Computed values

zinc-blende BeS [F-43m], -1% biaxial strain in the (111) plane | GAM | elastic strain energy 2.284 meV per atom | average in-plane stress (tensile positive) -2.231 GPa
PbSnTe2 [R-3m], holes | r²SCAN+SOC (remark: The undoped crystal's own electrons and holes change the coefficient by 10 μV/K or more up to 10¹⁸ per cm³ at 300 K, up to 10¹⁹ at 600 K and up to 10²⁰ at 900 K, and the second set's often at heavier doping and lower temperature too. Those values hang on the gap, and on giving electrons and holes the same relaxation time. r2SCAN usually makes a gap too narrow. HSE06 gives these bands a gap of 0.06 eV) | maximum power factor per unit relaxation time (PF/τ) for Seebeck magnitudes ≥ 100 μV/K at 300 K 46 ×10¹⁰ W/(m K² s)
Ba2AgGa2 [C2/m] | r2SCAN | elastic constant C11 39.6 GPa | elastic constant C12 22.8 GPa | elastic constant C13 18.2 GPa | elastic constant C22 53.7 GPa | elastic constant C23 17.2 GPa | elastic constant C33 40.1 GPa
Cs2Zn2CrTe4 [C2/m] | r²SCAN+rVV10 | E(VB) − E(VB−1) in the spin channel of the valence-band maximum 0.17 eV
Pm-3m SrHg(110) on Fm-3m SrF2(110), fit 2 | r²SCAN+rVV10 (remark: this method failed a lab check: work of separation) | W_sep 0.860 J m⁻²
LiYMgCl6 [P-31c] | r2SCAN | absolute value of the nuclear quadrupole coupling constant of chlorine 12.6 MHz | highest Cl NQR frequency 6.41 MHz
CaLa2Ni6Pt3 [R-3m] | r2SCAN | plasma energy 2.63 eV | root-mean-square Fermi velocity 2.89 ×10⁵ m/s | λ × ρ0 22.1 ×10⁻¹⁶ Ω m² | plasma frequency along the direction where it is lowest 2.21 eV | largest principal plasma frequency 2.82 eV | resistivity–mean free path product along the best axis 20.2 ×10⁻¹⁶ Ω m²
P-4m2 HgCdTe2(001) [zincblende (100)] on P63/mmc BN(0001) | r²SCAN+rVV10 with HSE06 band edges | VBO (HgCdTe2 − BN) 1.89 eV | CBO (HgCdTe2 − BN) -3.19 eV
Al2O4Zn spinel [#227], missing oxygen atom | HSE06 (remark: further charges may be stable) | (+2/+1) double donor level above the valence band 2.90 eV | (+2/+1) double donor level below the conduction band 3.09 eV | (+1/0) donor level above the valence band 3.12 eV | (+1/0) donor level below the conduction band 2.87 eV
hexagonal H3Sm [#165], mobile holes (h⁺) | r²SCAN+SOC (remark: The undoped crystal's own electrons and holes change the coefficient by 10 μV/K or more up to 10¹⁸ per cm³ at 300 K, up to 10¹⁹ at 600 K and up to 10¹⁹ at 900 K, and the second set's often at heavier doping and lower temperature too. Those values hang on the gap, and on giving electrons and holes the same relaxation time. r2SCAN usually makes a gap too narrow. In the DFT code and without spin-orbit coupling, HSE06 gives these bands a gap of 0.43 eV) | thermopower at 900 K for a doping level of 1e+18 cm⁻³ 34 μV/K | thermopower at 900 K for a doping level of 1e+19 cm⁻³ 104 μV/K | thermopower at 900 K for a doping level of 1e+20 cm⁻³ 126 μV/K
AlAs3In3Sb [#6] | PBEsol | GH 26.98 GPa | Young's modulus E in the Hill approximation 69.53 GPa | highest Γ-point phonon frequency of the simulation cell 338.0 cm⁻¹ | mixing enthalpy with respect to Pmm2 In3AlAs4 and Pmm2 In3AlSb4 13.58 meV per atom | isotropic Poisson ratio (VRH) 0.289 | Vickers hardness (empirical model) 4.074 GPa
BeCu2O3 [#119] | r²SCAN+U | formation enthalpy -1.53 eV atom⁻¹
ordered Ga0.75Al0.25Te [#156] | HSE06 | theoretical E_gap 1.10 eV
La4OsPtBr2 [P2/m] | r²SCAN+rVV10 | avg. Im ε_inter for λ from 800 to 2500 nm 16
K2O3Pb [#193], at T = 300 K | r2SCAN | cubic anharmonicity of the forces at classical thermal amplitudes as a percentage of the harmonic term 21 | percent of heat-carrying phonon scattering due to four-phonon processes 9 | percentage of lattice thermal conductivity from wave-like tunnelling 9
In2RuO5 [C2/c] | r2SCAN | formation enthalpy -1.49 eV atom⁻¹